DFT results

Q: What does r2SCAN give for Rh2BaB2 [I4/mmm]?
A: The resistivity at 300 K of a square wire 8 nm wide in r2SCAN, with any correction for spin-orbit coupling is 38.1 μΩ cm, the Drude lifetime of the electrons at 300 K in r2SCAN, with any correction for spin-orbit coupling is 20.0 fs, the phonon-limited resistivity at 77 K by Ziman's formula in r2SCAN, with any correction for spin-orbit coupling is 2.82 μΩ cm, the plasma energy in r2SCAN, with any correction for spin-orbit coupling is 3.13 eV, the rise of the phonon-limited resistivity with temperature at 300 K in r2SCAN, with any correction for spin-orbit coupling is 0.428 % per K and the ratio of the highest to the lowest resistivity by direction in r2SCAN, with any correction for spin-orbit coupling is 2.38.

Q: What does r2SCAN give for B32 InNa?
A: The resistivity at 300 K of a square wire 8 nm wide in r2SCAN, with any correction for spin-orbit coupling is 90.2 μΩ cm, the Drude lifetime of the electrons at 300 K in r2SCAN, with any correction for spin-orbit coupling is 21.1 fs, the phonon-limited resistivity at 77 K by Ziman's formula is 5.85 μΩ cm, the plasma energy in r2SCAN, with any correction for spin-orbit coupling is 2.90 eV, the rise of the phonon-limited resistivity with temperature at 300 K in r2SCAN, with any correction for spin-orbit coupling is 0.343 % per K and the ratio of the highest to the lowest resistivity by direction in r2SCAN, with any correction for spin-orbit coupling is 1.00.